First-principles data

GaAlTe2 (P21) by r²SCANh -> calculated electronic band gap 2.42 eV
monoclinic Ba3SrNi2 (C2/m) by r²SCAN+rVV10 -> interstitial electron count per f.u. 0.09
orthorhombic GaAl2As3 (Cmc21), (1 1 0) slab, 12.0 Å thick by r2SCAN -> surface energy 0.70 J m-2
delafossite LaCuO2 (R-3m), F on O's site, in the growth that favours it most by r²SCAN with HSE06 band edges -> formation energy in the +1 charge state with the Fermi level at the valence band maximum -0.05 eV, formation energy in the 0 charge state with the Fermi level at the valence band maximum 2.71 eV, formation energy in the -1 charge state with the Fermi level at the valence band maximum 5.47 eV
RbKPaBr6 (P-31c) by r²SCAN+rVV10 -> avg. Bader charge (Rb) 0.87 e, avg. Bader charge (K) 0.85 e, avg. Bader charge (Pa) 2.34 e, avg. Bader charge (Br) -0.68 e
trigonal Sc2Ni6Si (P-3m1) by r2SCAN -> scandium electric field gradient (V_zz) 0.57 ×10²¹ V/m², EFG asymmetry parameter η at the Sc site 0.00, Sc quadrupolar coupling magnitude 3.04 MHz, highest nuclear quadrupole resonance frequency of scandium 0.651 MHz, nickel electric field gradient (V_zz) -2.97 ×10²¹ V/m², EFG asymmetry parameter η at the Ni site 0.14
monoclinic LiTaO2F2 (P21/c) by HSE06 -> calculated min. direct gap 5.88 eV, calculated electronic band gap E_g with SOC included 5.76 eV, calculated direct gap E_g,dir with spin-orbit coupling included 5.84 eV
orthorhombic ordered Mg0.25Zn0.75O (Cmcm), neutral vacant Zn site (VZn) (site 1 of 2), 32-atom simulation cell by PBEsol+SOC -> net magnetic moment of the simulation cell (spin only) 1.986 μ_B, highest spin moment of any atom 0.266 μ_B, magnitude of the largest atomic orbital magnetic moment 0.007 μ_B
orthorhombic La12SnSi5 (Immm) by r2SCAN -> magnetic moment per atom 0.00 μB per atom
monoclinic KCaI2Br (P21/m) by HSE06 -> calculated electronic band gap 4.78 eV
monoclinic Cs2V2O5 (C2/m) by r²SCAN+U shifted to the HSE06 gap -> long-wavelength refractive index 1.93, ε_∞ 3.73, RI at 589 nm 1.99, birefringence in the long-wavelength limit 0.078, optical birefringence at 589 nm 0.052, Abbe number 19
monoclinic CaP2 (P21/c) by r2SCAN -> B_0 36 GPa
hexagonal Ta4GaGeC2 (P-6m2) by r2SCAN -> worst-axis ρ_0λ 35.6 ×10⁻¹⁶ Ω m²
monoclinic GaAl2As2P (Cm) by PBEsol (remark: without LO-TO splitting) -> highest optical phonon frequency at Γ 415 cm⁻¹
monoclinic VOF (vanadium(III) oxyfluoride) (C2) by r²SCAN+U -> avg. Bader charge (V) 2.00 e, avg. Bader charge (O) -1.22 e, avg. Bader charge (F) -0.78 e
cubic K2CaPbI6 (Fm-3m) by LDA (remark: doubtful: it includes the strain energy of another functional's geometry) -> E_form -1.44 eV per atom
rhombohedral K4Y3BiO8 (R-3m) by r2SCAN -> ΔE(VB1–VB2) 1.23 eV
monoclinic BiGa2Al(BO3)4 (C2) by HSE06 -> calculated electronic band gap 5.42 eV
monoclinic Ba2TiSe4 (P21/m), (1 0 -1) slab, terminated by Ba over Se, from the bulk band edges by HSE06 -> CBM depth below vacuum 2.05 eV
hexagonal W2N (ditungsten nitride) (P63/mmc), biaxially strained by +1.6% in the (0001) plane by BLYP -> DOS within ~0.2 eV of E_F 0.766 states/eV per atom, elastic strain energy 11.96 meV atom⁻¹, average in-plane stress (tensile positive) 9.051 GPa
orthorhombic VCuZn (Cmme) by r2SCAN -> imaginary part of the interband dielectric function at 3 eV 19, imaginary part of the interband dielectric function at 5 eV 7.9
tetragonal Ba7Cd2Zn4Hf4O21 (I-4m2) by DD-RSH-CAM with spin-orbit coupling -> calculated DD-RSH-CAM E_g(min. direct) − E_g(fundamental) 0.09 eV
cubic Hf2MoPd (Fm-3m) by r2SCAN -> D(E_F) with spin-orbit interaction 0.39 per eV per atom
tetragonal CuAlOSe (P4/nmm) by r2SCAN (remark: has imaginary modes; may be too low, without LO-TO splitting) -> largest phonon frequency in the Brillouin zone 703 cm⁻¹